Calculated properties

r2SCAN+rVV10 predicts that tetragonal CuGaS₂(110) grown on orthorhombic GeS(001) has an ideal work of separation of 0.459 J m⁻², a closest atomic contact across the interface of 2.44 Å and an interface dipole Δ of 0.750 eV. r2SCAN predicts that CeNiPb (Pnma) has a volume per atom of 23 Å3/atom.